First-principles data

With r2SCAN+rVV10 with HSE06 band edges, we obtain for a vacancy on the Cd sublattice (V(Cd)) in AgCuCdGeSe4 (#82) (in the growth that favours it most) (remark: further charges may be stable) a defect formation energy ΔH_D,q (q = 0, E_F = E_V) of 1.85 eV, a defect formation energy ΔH_D,q (q = -1, E_F = E_V) of 1.90 eV and a defect formation energy ΔH_D,q (q = -2, E_F = E_V) of 2.10 eV. With r2SCAN with HSE06 band edges, we obtain for interstitial H in pseudocubic Si3P4 (P-43m) (in the growth that favours it most) a defect formation energy ΔH_D,q (q = +1, E_F = E_V) of 0.26 eV, a defect formation energy ΔH_D,q (q = 0, E_F = E_V) of 1.24 eV and a defect formation energy ΔH_D,q (q = -1, E_F = E_V) of 2.83 eV. With r2SCAN with HSE06 band edges, we obtain for a Se antisite on the O site (Se(O)) in bismuth copper oxyselenide (#129) (in the growth that favours it most) a defect formation energy ΔH_D,q (q = 0, E_F = E_V) of 2.46 eV. With r2SCAN+rVV10 with HSE06 band edges, we obtain for an O-for-As substitution (O(As)) in Sr3AlAs3 (#64) (site 8f at 0 0.21 0.4, in the growth that favours it most) a defect formation energy ΔH_D,q (q = +1, E_F = E_V) of 0.28 eV and a defect formation energy ΔH_D,q (q = -1, E_F = E_V) of 2.93 eV.